Calculated properties

According to PET-MAD-S 1.6 (machine-learned potential), Hf$_3$PtRh$_2$ (P4/mmm) has a conventional cell volume of 105.9 Å³ and a number of formula units Z of 1. According to r²SCAN, 1T-MnSe$_2$ (P$\bar{3}$m1) has a conventional cell volume (3 atoms) of 66.48 Å³ and a volume per atom of 22.16 Å³. According to PET-OMat-S (machine-learned potential), In$_3$Ni$_2$ (P$\bar{3}$m1) has a conventional cell volume (5 atoms) of 90.91 Å³. At the PBEsol level, CuRbS (P6$_3$/mmc) shows a conventional cell volume (6 atoms) of 135.4 Å³ and a volume per atom of 22.56 Å³.